Simulation summary

Formula & Space group & Method & Cell volume (Z = 2) [Å³] \\
\hline
orthorhombic Zr3Ru6SnGe2 & Immm, #71 & HSE06 & 372.1 \\